First-principles data

Task: estimate the r²SCAN with hybrid band edges result for the Y₀.₇Si₀.₃O₁.₆₅/GaN interface (remark: a learned potential made the glass; this method failed a lab check: barrier for electrons).
Answer: conduction-band offset ΔEc (Y₀.₇Si₀.₃O₁.₆₅ relative to GaN) 2.27 eV

Task: estimate the r²SCAN+rVV10 with HSE06 band edges result for the Ru(0001)/monolayer SnS₂ junction (remark: the sheet didn't stay whole; this method failed a lab check: a barrier's change between two contacts, against spectra).
Answer: ΦBn 0.891 eV and ΦBp 1.573 eV

Task: estimate the r²SCAN with HSE06 band edges result for a film of TiNi on 6H-SiC(0001̄) (remark: this method failed its lab check).
Answer: ΦBn 0.73 eV and ΦBp 2.18 eV

Q: What does r²SCAN+rVV10 with HSE06 band edges give for a cubic PtSn₂(111)/hexagonal Li₃As(0001) Schottky contact (remark: this method failed a lab check: a barrier's change between two metals on one substrate)?
A: The ΦBn is -0.36 eV and the ΦBp is 1.44 eV.

Q: What does r²SCAN+rVV10 with HSE06 band edges give for an orthorhombic V₃B₄(001)/tetragonal Si₃Ge(112) [diamond structure (110)] Schottky contact (remark: this method failed a lab check: a barrier's change between two metals on one substrate)?
A: The ΦBn is 0.63 eV and the ΦBp is 0.19 eV.

Task: estimate the r²SCAN+rVV10 with HSE06 band edges result for an orthorhombic W₂C(010)/orthorhombic Ag₂GeO₃(010) Schottky contact (remark: this method failed a lab check: a barrier's change between two metals on one substrate).
Answer: ΦBn 0.14 eV and ΦBp 1.10 eV

Q: What does r²SCAN+rVV10 with HSE06 band edges give for a hexagonal Ho(101̄1)/trigonal CaIr₂P₂(101̄0) Schottky contact (remark: this method failed a lab check: a barrier's change between two metals on one substrate; 4f levels left out)?
A: The ΦBn is 0.39 eV and the ΦBp is 0.28 eV.

Task: estimate the r²SCAN+rVV10 with HSE06 band edges result for a monoclinic Ta₆S(001)/tetragonal MgF₂(101) Schottky contact (remark: this method failed a lab check: a barrier's change between two metals on one substrate).
Answer: ΦBn 2.37 eV and ΦBp 7.26 eV

Q: What does r²SCAN+rVV10 with HSE06 band edges give for the polar orthorhombic hafnia-type HfO₂(100)/Ni(001) interface?
A: The ΦBn is 2.07 eV.
Experimentally, Ni on HfO2 has a Schottky barrier for electrons of 3.4 eV (ALD film on (100) Si, internal photoemission).

Q: What does r²SCAN+rVV10 with HSE06 band edges give for the KBr(110)/Al(111) interface?
A: The ΦBn is 2.04 eV.

Task: estimate the r²SCAN with HSE06 band edges result for a film of ReSi on Si(111), with segregated La (remark: this method failed its lab check).
Answer: ΦBn 0.35 eV and ΦBp 0.77 eV

Task: estimate the r²SCAN with hybrid band edges result for the Zr₀.₆Nb₀.₄O₂.₂/GaN interface (remark: a learned potential made the glass; this method failed a lab check: barrier for electrons).
Answer: conduction-band offset ΔEc (Zr₀.₆Nb₀.₄O₂.₂ relative to GaN) 1.014 eV

Q: What does r²SCAN with HSE06 band edges give for a film of LaSi on Ge(001)?
A: The ΦBn is 0.39 eV and the ΦBp is 0.27 eV.

Task: estimate the r²SCAN with HSE06 band edges result for Sc on Si(001).
Answer: ΦBn 0.184 eV and ΦBp 0.935 eV
In experiments on Sc on Si, the Schottky barrier for electrons is 0.3 eV (lightly doped n-type, diode saturation current). In experiments on Sc on Si (amorphous, a-Si:H), the Schottky barrier for holes is 0.97 eV (film, hydrogenated amorphous Si, p-type, no intentional insulating layer, dark I-V).

Task: estimate the r²SCAN+rVV10 with HSE06 band edges result for a tetragonal TiAlN₂(001) [rock salt (100)]/γ-Li₃PO₄(101) Schottky contact (remark: this method failed a lab check: a barrier's change between two metals on one substrate).
Answer: ΦBn 1.44 eV and ΦBp 6.52 eV

Task: estimate the r²SCAN+rVV10 with HSE06 band edges result for a bcc Nb(110)/orthorhombic Si₂N₂O(110) Schottky contact (remark: this method failed a lab check: a barrier's change between two metals on one substrate).
Answer: ΦBn 3.27 eV and ΦBp 3.38 eV